Simulation summary

NaC2Se2 in C2/m; PBEsol (remark: doubtful); mean clamped-ion dielectric constant: 6.738; directionally averaged long-wavelength refractive index: 2.596
Co4P4SeS3 in R3; PBEsol+U; mean clamped-ion dielectric constant: 17.91; directionally averaged long-wavelength refractive index: 4.232
BaCdF4 in Cmcm; r²SCAN+D3(BJ); mean clamped-ion dielectric constant: 2.306; directionally averaged long-wavelength refractive index: 1.519
Na2Li2SnO4 in C2/m, uniaxially strained by +1.5% along [100]; r²SCAN+D3(BJ); mean clamped-ion dielectric constant: 2.944; directionally averaged long-wavelength refractive index: 1.716
CdInAlTe4 in I-4; PBEsol (remark: doubtful); mean clamped-ion dielectric constant: 9.268; directionally averaged long-wavelength refractive index: 3.044
KInCl3 in R3; r²SCAN+D3(BJ)-ATM; mean clamped-ion dielectric constant: 3.192; directionally averaged long-wavelength refractive index: 1.787
AgCuAl2S2Te2 in C2; PBEsol (remark: doubtful); mean clamped-ion dielectric constant: 8.387; directionally averaged long-wavelength refractive index: 2.896
Y4Te3Se4 in C2/m; r²SCAN+D3(BJ)-ATM; mean clamped-ion dielectric constant: 7.594; directionally averaged long-wavelength refractive index: 2.756
Ag2CuPS4 in I-4; PBEsol (remark: doubtful); mean clamped-ion dielectric constant: 9.053; orientation-averaged phonon thermal conductivity at 300 K: 0.523 W/m-K; phonon thermal conductivity κ_ph in the plane normal to c at 300 K: 0.575 W/m-K; κ_L,c(300 K): 0.419 W/m-K; average lattice thermal conductivity of the isotopically pure crystal at 300 K: 0.523 W/m-K; directionally averaged long-wavelength refractive index: 3.009
Mg2CdSe3 in Cmc2_1; PBEsol; mean clamped-ion dielectric constant: 5.439; directionally averaged long-wavelength refractive index: 2.332
silicon dioxide in C222_1; r²SCAN+D3(BJ)-ATM; mean clamped-ion dielectric constant: 2.151; directionally averaged long-wavelength refractive index: 1.467 [experimental value: SiO2 (amorphous): electronic permittivity = 2.1, refractive index = 1.46 (glass)]
Zn5TeS2Se2 in P1; PBEsol; mean clamped-ion dielectric constant: 7.309; directionally averaged long-wavelength refractive index: 2.704
Li2ZnPbO4 in I-42m; PBEsol (remark: doubtful); mean clamped-ion dielectric constant: 5.341; orientation-averaged phonon thermal conductivity at 300 K: 12.48 W/m-K; phonon thermal conductivity κ_ph in the plane normal to c at 300 K: 15.46 W/m-K; κ_L,c(300 K): 6.526 W/m-K; average lattice thermal conductivity of the isotopically pure crystal at 300 K: 12.69 W/m-K; directionally averaged long-wavelength refractive index: 2.311
Zn6S2TeSe3 in P1, uniaxially strained by +1.5% along [001]; PBEsol (remark: doubtful); mean clamped-ion dielectric constant: 7.347; directionally averaged long-wavelength refractive index: 2.711
BeCd2S2Se in Imm2; PBEsol (remark: doubtful); mean clamped-ion dielectric constant: 6.464; directionally averaged long-wavelength refractive index: 2.542
Rb2Po in I4/mmm; PBEsol; mean clamped-ion dielectric constant: 3.874; directionally averaged long-wavelength refractive index: 1.968
Ca2ScNbO6 in Fm-3m; PBEsol; mean clamped-ion dielectric constant: 5.016; directionally averaged long-wavelength refractive index: 2.240; birefringence (n_e − n_o): 0.000
CsHSe in P2_1/m; PBEsol; mean clamped-ion dielectric constant: 3.198; directionally averaged long-wavelength refractive index: 1.788
Sr2ZrTiO6 in Pm; r²SCAN; mean clamped-ion dielectric constant: 3.218; directionally averaged long-wavelength refractive index: 1.794
LaNiSb in F-43m; PBEsol (remark: doubtful); mean clamped-ion dielectric constant: 21.19; directionally averaged long-wavelength refractive index: 4.604
Sc2SnSe4 in Fd-3m; PBEsol (remark: doubtful); mean clamped-ion dielectric constant: 15.21; orientation-averaged phonon thermal conductivity at 300 K: 1.077 W/m-K; average lattice thermal conductivity of the isotopically pure crystal at 300 K: 1.083 W/m-K; directionally averaged long-wavelength refractive index: 3.900
magnesium metatitanate in Cmc2_1; r²SCAN; mean clamped-ion dielectric constant: 4.860; directionally averaged long-wavelength refractive index: 2.204 [experimental value: MgTiO3 (geikielite (hexagonal), R-3): refractive index = 2.19 (mean index)]
zinc tantalate in C2; HLE16; mean clamped-ion dielectric constant: 4.040; directionally averaged long-wavelength refractive index: 2.010
YInS3 in R3c; r²SCAN; mean clamped-ion dielectric constant: 6.731; directionally averaged long-wavelength refractive index: 2.594; birefringence (n_e − n_o): -0.007
ScBiO4 in P2/c; PBEsol (remark: doubtful); mean clamped-ion dielectric constant: 6.331; directionally averaged long-wavelength refractive index: 2.516
Hg3Al3S3I2Br in P31m; SOGGA (remark: doubtful); mean clamped-ion dielectric constant: 6.562; directionally averaged long-wavelength refractive index: 2.562
ZnTiIrGa in F-43m; PBEsol (remark: doubtful); mean clamped-ion dielectric constant: 29.64; directionally averaged long-wavelength refractive index: 5.444
BaMgSbH in P4/nmm; PBEsol (remark: doubtful); mean clamped-ion dielectric constant: 9.713; directionally averaged long-wavelength refractive index: 3.117
CaTiN2O8 in P-3; AK13; mean clamped-ion dielectric constant: 4.250; directionally averaged long-wavelength refractive index: 2.062; birefringence (n_e − n_o): -0.092
KLiTlSb in R3m; N12 (remark: doubtful); mean clamped-ion dielectric constant: 12.11; directionally averaged long-wavelength refractive index: 3.480
Cs2RbKH4 in P4/mmm; r²SCAN; mean clamped-ion dielectric constant: 2.745; directionally averaged long-wavelength refractive index: 1.657; birefringence (n_e − n_o): -0.010
BaSrAuSb in F-43m; PBEsol (remark: doubtful); mean clamped-ion dielectric constant: 23.14; directionally averaged long-wavelength refractive index: 4.810